Calculated properties

Formula, Symmetry, Theory, "Resistivity × MFP, worst axis [×10⁻¹⁶ Ω m²]"
HoRu2Si2, I4/mmm, r2SCAN meta-GGA, 16.0